Computed values

| crystal | space group | functional | density of states within about 0.2 eV of the Fermi level [states/eV per atom] | mean Fermi velocity [10⁵ m/s] | Drude plasma energy (mean over directions) [eV] | Drude plasma energy (in the basal plane) [eV] | Drude plasma energy (along c) [eV] | resistivity times mean free path, ρλ (mean over directions) [10⁻¹⁶ Ω m²] |
|---|---|---|---|---|---|---|---|---|
| 3R-CaSi2 | R-3m | DFT (PBEsol) | 0.251 | 4.099 | 2.457 | 2.181 | 2.932 | 36.72 |